Q: What does PET-MAD-S 1.6 (machine-learned potential) give for CaZn2PSb (space group P3m1)?
A: The volume of the unit cell is 110.4 Å³ and the number of atoms in the cell is 5.

Q: What does r²SCAN give for silicon pyrophosphate (space group P2₁/c)?
A: The unit cell volume (20 atoms) is 188.4 Å³.